Calculated properties

Sr₂HfPbO₆ (P4/mmm) / DFT-PBEsol / unit cell volume (Z = 1) 143.7 Å³ / volume per atom 14.37 Å³
PdCu₂Sb₂ (P3̄m1) / r²SCAN+rVV10 / unit cell volume 91.65 Å³ / number of formula units Z 1
ZrRhPtAu (Pmmm) / optB86b-vdW / unit cell volume 65.52 Å³ / number of formula units Z 1 / volume per atom 16.38 Å³
MgCoC (P4/nmm) / DFT-PBEsol / unit cell volume 72.30 Å³ / number of atoms in the cell 6